## In₅SnSb₃Te (P1)
r2SCAN results
cell length a: 6.595 Å
cell parameter along the b axis: 8.061 Å
lattice constant c: 8.074 Å

## Sc₂Ni₅AlB₂ (P4/mbm)
r2SCAN results
electronic density of states at the Fermi level N(EF): 0.70 per eV per atom

## yttrium calcium oxyborate (Cm)
r2SCAN results
largest linear electro-optic coefficient: 2.26 pm/V
maximum electro-optic figure of merit n³r: 12.0 pm/V
maximum electro-optic figure of merit n³r/ε (ε along the field): 1.14 pm/V

## rhombohedral lithium niobate (R3c), aluminum substituting for lithium
r²SCAN with HSE06 band edges results
remark: further charges may be stable
spectral width of the emission at T = 300 K (h⁺ capture, initial q = +1): 0.63 eV

## Al11O15N (P1), at 300 K
r2SCAN results
κL: 28 W/mK
isotopically pure κph: 29 W/mK
κph with boundary scattering for 100 nm grains: 13 W/mK
thermal diffusivity α (lattice only): 10 mm²/s
constant-volume heat capacity: 2.86 MJ/(m³ K)
specific-heat-weighted anharmonic phonon linewidth in percent of frequency: 0.72

## GaAl₃P₃N (Pmm2)
PBEsol results
formation energy: -0.6 eV atom⁻¹

## a-Si₀.₉Hf₀.₁O₂/Ge stack
dielectric-dependent PBE0 results
remark: a learned potential made the glass; this method failed its lab check
theoretical insulator band gap: 9.132 eV

## La2ScIr4Ga3 (P-4m2)
r2SCAN results
electronic density of states at the Fermi level N(EF): 0.55 per eV per atom

## V4W5 (C2/m)
r2SCAN results
N(EF) including spin-orbit coupling: 0.67 per eV per atom
E_coh with spin-orbit coupling: 6.36 eV atom⁻¹

## ordered Ba₀.₅Ca₀.₅AgAs (P-3m1), uniaxially strained by +1.5% along [11-20], zero transverse strain
PET-OMat-S (machine-learned potential) results
elastic strain energy: 1.966 meV/atom
tension-positive uniaxial stress: 1.616 GPa

## TaV₄Fe₅ (P4/mmm)
r2SCAN results
Ta magnetic moment: -0.20 Bohr magnetons

## CeAgBr₆ (P-1)
r²SCAN+rVV10 results
electron density-of-states effective mass: 7.5 m₀
CB effective density of states at 300 K: 5.1e+20 cm^-3
energy separation to the next conduction band of the same spin: 0.50 eV
effective mass of holes: 1.1 m₀
hole density-of-states effective mass: 4.8 m₀
300 K effective density of valence-band states NV: 2.6e+20 cm^-3